DFT results

We ran r2SCAN meta-GGA on Zr₂HfU₃N₆ (C2/m, no. 12) and found that its magnetisation is 0.47 T and its spin polarisation at Fermi level is 8 %.
We ran r2SCAN meta-GGA on Pt₂FeCr (I-4m2, no. 119) and found that its magnetisation is 0.044 T and its spin polarisation at Fermi level is -59 %.